Within DFT (r2SCAN), Ga<sub>2</sub>MgY<sub>2</sub> in No. 127 is found to have an energy above the ground-state hull of 18 meV atom⁻¹, a cohesive energy of the solid of 3.76 eV per atom, a DOS at the Fermi level of 0.58 per eV per atom, a bare Sommerfeld coefficient of 6.85 mJ/(mol K²) and a mass per unit volume of 4.86 g/cm^3. BiLa<sub>3</sub>O<sub>2</sub> in No. 139 was studied in DFT (r2SCAN), where its energy above the ground-state hull equals 96 meV atom⁻¹, its cohesive energy of the solid equals 5.71 eV per atom, its DOS at the Fermi level equals 0.63 per eV per atom, its bare Sommerfeld coefficient equals 8.94 mJ/(mol K²), its mass per unit volume equals 7.60 g/cm^3 and its heat of formation with spin-orbit effects included equals -2.408 eV per atom.